Calculated properties

At the r2SCAN+rVV10 level, GaTeSe2 in P1 shows a number of 4s electrons per gallium atom in filled states of 1.1, a VBM-referenced center of mass of the occupied Ga 4s partial DOS of -7.92 eV, a number of 4p electrons per gallium atom in filled states of 1.7, a number of 5s electrons per tellurium atom in filled states of 1.9, a VBM-referenced center of mass of the occupied Te 5s partial DOS of -11.24 eV and a number of 5p electrons per tellurium atom in filled states of 3.8. At the r2SCAN meta-GGA level, La5CuAg4 in P4/mmm shows a number of 4d electrons per silver atom in filled states of 9.7 and a silver 4d band centre (filled states only, Fermi level at zero) of -5.06 eV. At the r2SCAN+rVV10 level, SrMgBr4 in P2/m shows a number of 4p electrons per bromine atom in filled states of 5.7 and a VBM-referenced center of mass of the occupied Br 4p partial DOS of -1.39 eV. According to r2SCAN meta-GGA, BaIr3Si7 in R-3c has a number of 5p electrons per barium atom in filled states of 5.9, a barium 5p band centre (filled states only, Fermi level at zero) of -12.37 eV, a number of 5d electrons per iridium atom in filled states of 8.1, an iridium 5d band centre (filled states only, Fermi level at zero) of -3.48 eV, a number of 3p electrons per silicon atom in filled states of 2.7 and a silicon 3p band centre (filled states only, Fermi level at zero) of -4.43 eV. At the r2SCAN meta-GGA level, BiInO3 (bismuth indate) in C2/c shows a number of 5p electrons per indium atom in filled states of 0.7, a VBM-referenced center of mass of the occupied In 5p partial DOS of -3.19 eV, a number of 2p electrons per oxygen atom in filled states of 5.0 and a VBM-referenced center of mass of the occupied O 2p partial DOS of -2.04 eV. At the r2SCAN meta-GGA level, PuPt4Ag in F-43m shows a number of 6d electrons per plutonium atom in filled states of 2.7, a plutonium 6d band centre (filled states only, Fermi level at zero) of -3.33 eV, a number of 5f electrons per plutonium atom in filled states of 5.2, a plutonium 5f band centre (filled states only, Fermi level at zero) of -1.01 eV, a number of 5d electrons per platinum atom in filled states of 8.9 and a platinum 5d band centre (filled states only, Fermi level at zero) of -3.27 eV. At the r2SCAN meta-GGA level, VCuSi in Pnma shows a number of 3d electrons per vanadium atom in filled states of 4.1, a vanadium 3d band centre (filled states only, Fermi level at zero) of -1.93 eV, a number of 3d electrons per copper atom in filled states of 9.7, a copper 3d band centre (filled states only, Fermi level at zero) of -4.33 eV, a number of 3p electrons per silicon atom in filled states of 3.3 and a silicon 3p band centre (filled states only, Fermi level at zero) of -4.19 eV. According to r2SCAN meta-GGA, LaRu4P12 in Im-3 has a number of 3p electrons per phosphorus atom in filled states of 3.3 and a phosphorus 3p band centre (filled states only, Fermi level at zero) of -3.86 eV.